Computed values

When Li on Mg's site in Mg2V2O7 (space group P-1) (site 2i at 0.01 0.29 0.08, in the growth that favours it most) is calculated with r²SCAN with HSE06 band edges (remark: further charges may be stable), the formation energy E_f of the defect with charge +1 for a Fermi level at the top of the valence band is 0.93 eV and the formation energy E_f of the defect with charge -1 for a Fermi level at the top of the valence band is 3.24 eV.
When a N_{S} center in tetragonal Ba2GeSb4S10 (space group P42/mbc) (site 16i at 0.02 0.15 0.35, in the growth that favours it most) is calculated with r²SCAN+rVV10 with HSE06 band edges (remark: further charges may be stable), the formation energy E_f of the defect with charge +1 for a Fermi level at the top of the valence band is 2.70 eV and the formation energy E_f of the defect with charge -1 for a Fermi level at the top of the valence band is 3.41 eV.